Simulation summary

We ran r2SCAN on monoclinic Mn₂Ti₃N₅ (C2/m) and found that its magnetic moment per formula unit is 0.00 μB.
When orthorhombic MnAl₂Ge (Cmcm) is calculated with r2SCAN, the net moment per formula unit is 0.00 μB.
We ran LAK on orthorhombic Li₃IrO₄ (Cmmm) (remark: not the ground state) and found that its net magnetic moment is 2.0 μB per formula unit.
When monoclinic Tc₂SbO₆ (C2/c) is calculated with r2SCAN, the net moment per formula unit is 0.00 μB.
When BeGeO3 (R-3c) is calculated with HSE06, the magnetic moment is 0.00 μB/formula unit.
When tetragonal Mg₂Co₃Pt₃C₂ (P4̄m2) is calculated with WC (remark: another spin order may be lower), the magnetic moment per formula unit is 3.81 μB.
We ran HSEsol on alpha-ferric oxide (remark: other calculations of this phase find no net moment) and found that its total spin moment is 10.0 μB per formula unit.
When hexagonal YMgAg (P6̄2m) is calculated with r2SCAN, the total spin moment is 0.00 μB per formula unit.
When monoclinic Ga₅TiO₄ (C2/m) is calculated with r2SCAN, the net moment per formula unit is 0.00 μB.
When BiCu2O4 (I41/a) is calculated with r2SCAN, the magnetic moment is 0.00 μB per formula unit.
We ran r²SCAN+U on monoclinic ZnScVO₄ (C2/m) and found that its total spin moment per formula unit is 0.00 μB.
We ran r2SCAN on KPb3F7 (R3m) and found that its total spin moment per formula unit is 0.00 μB.
When tetragonal HfNi₄As₂ (P4₂/mnm) is calculated with r2SCAN, the magnetic moment is 0.00 μB per formula unit.
We ran r²SCAN+rVV10 on trigonal Pt₃CTe (P3̄) and found that its net moment is 0.00 μB per formula unit.
We ran r2SCAN on rhombohedral Co₂PtCu (R3̄m) (remark: the magnetic order is undecided) and found that its magnetic moment per formula unit is 4.1 μB.
When cubic Rb₂NpPuO₆ (Fm3̄m) is calculated with r2SCAN, the total magnetic moment per formula unit is 0.00 μB.
We ran r2SCAN on trigonal GaTi₃₆O₁₈ (P3̄m1) and found that its total spin moment is 0.00 μB per formula unit.
When orthorhombic SrCuScSe₃ (Cmcm) is calculated with r2SCAN, the total magnetic moment is 0.00 μB per formula unit.
We ran r2SCAN on hexagonal V₄CN₃ (P6̄m2) (remark: the magnetic order is undecided) and found that its magnetic moment is 0.6 μB/formula unit.
When CaTi2O4-type iron(II,III) oxide is calculated with optPBE-vdW (remark: not the ground state), the magnetic moment is 11.27 μB/formula unit.
We ran r2SCAN on rhombohedral CsRb₃Gd₄Se₈ (R3̄m) (remark: another spin order may be lower) and found that its magnetic moment is 28.0 μB per formula unit.
We ran PBE+U on monoclinic SrLu₂Mn₂O₇ (C2/m) (remark: another spin order may be lower) and found that its total magnetic moment is 8.00 μB per formula unit.
When LiGe10MoTe8Se4 (P3m1) is calculated with r²SCAN+rVV10 (remark: the magnetic order is undecided), the net moment per formula unit is 3.00 μB.
When orthorhombic manganese sulfate (Pmn2₁) is calculated with r²SCAN+U, the magnetic moment per formula unit is 0.00 μB.
We ran PBEsol on monoclinic Co₈Pt₃ (C2/m) and found that its magnetic moment is 14.72 μB/formula unit.
We ran r2SCAN on LiMgAlH6 (P-31c) and found that its net magnetic moment per formula unit is 0.00 μB.
We ran r2SCAN on Ba4AlSi3 (Pmc21) and found that its net magnetic moment is 0.43 μB/formula unit.
We ran HSEsol on orthorhombic InSnCl₃ (Pna2₁) and found that its total spin moment is 0.00 μB/formula unit.
When Fe5Al4Si (P4/mmm) is calculated with r²SCAN+SOC, the net moment per formula unit is 2.86 μB.
When hexagonal HfCo₃P₂ (P6/mmm) is calculated with LDA (remark: doubtful; another spin order may be lower), the total magnetic moment per formula unit is 0.71 μB.
When tetragonal OsBeSi (I4mm) is calculated with r2SCAN, the magnetic moment per formula unit is 0.00 μB.
When hexagonal LuNi₂Al₃ (P6/mmm) is calculated with r2SCAN, the total spin moment is 0.00 μB per formula unit.